Crystal	Symmetry	Case	Functional	Remark	Result
Ge5In2Sn3Sr4Zn6	Fmm2	-	DFT (LDA)	doubtful	near-Fermi-level density of states (DOS, window half-width ≈ 0.4 eV) 0.215 states/eV per atom
Mo3Ta2	P4/mmm	Nb_Mo (site 2 of 4), doped with 8.33% niobium	DFT-PBEsol	-	near-Fermi-level density of states (DOS, window half-width ≈ 0.4 eV) 0.669 states/eV per atom
Al3N2Y9	P-3m1	-	DFT (LDA)	-	near-Fermi-level density of states (DOS, window half-width ≈ 0.4 eV) 0.670 states/eV per atom
CaCoGa4	Pmma	-	DFT-HSE06	-	near-Fermi-level density of states (DOS, window half-width ≈ 0.4 eV) 0.237 states/eV per atom
AgBiIn4	Pm	Pb_In (site 3 of 4), doped with 6.25% lead	HISS	-	near-Fermi-level density of states (DOS, window half-width ≈ 0.4 eV) 0.343 states/eV per atom
CuMg3PtY3Zn	P3	-	r2SCAN+SOC	-	near-Fermi-level density of states (DOS, window half-width ≈ 0.4 eV) 0.724 states/eV per atom
HfRuGe	P-6m2	-	DFT-r2SCAN	-	near-Fermi-level density of states (DOS, window half-width ≈ 0.4 eV) 0.599 states/eV per atom
Al12NiRu	Amm2	V_Al^{0} (next to 9 Al and 2 Ni), simulation box of 28 atoms	r2SCAN-L	-	near-Fermi-level density of states (DOS, window half-width ≈ 0.4 eV) 0.341 states/eV per atom
Ge2Pt7V	I4/mmm	Ti_V, 1/5 substitution	DFT-PBEsol	-	near-Fermi-level density of states (DOS, window half-width ≈ 0.4 eV) 0.566 states/eV per atom; spin polarisation near the Fermi level 19.62 %; net spin magnetization integrated over the cell 4.407 μ_B; maximum spin magnetic moment on a single atom 0.961 μ_B
CLa2NiZn	P4/mmm	-	SCAN+rVV10	-	near-Fermi-level density of states (DOS, window half-width ≈ 0.4 eV) 0.759 states/eV per atom
Fe5Ir7	Cmmm	-	DFT-HSE06	not the ground state	near-Fermi-level density of states (DOS, window half-width ≈ 0.4 eV) 0.520 states/eV per atom; spin polarisation near the Fermi level -7.24 %; maximum spin magnetic moment on a single atom 3.581 μ_B
1T-PdSe2	P-3m1	-	DFT (LDA)	-	near-Fermi-level density of states (DOS, window half-width ≈ 0.4 eV) 0.406 states/eV per atom